First-principles data

Al1 Cu1 Ti1 (Cmcm) by r²SCAN → unit cell volume (24 atoms) 346.3 Å³
O5 Sc6 (C2/m) by r²SCAN → unit cell volume 266.0 Å³, number of atoms in the cell 22, volume per atom 12.09 Å³
Al6 Hf1 Ti1 Zn4 (I-42m) by PET-MAD-S 1.6 (machine-learned potential) → volume of the unit cell 400.7 Å³, number of formula units Z 2
Hg3Zn5S6Se2 (P3m1) by PBEsol → volume of the conventional unit cell 354.9 Å³, number of formula units Z 1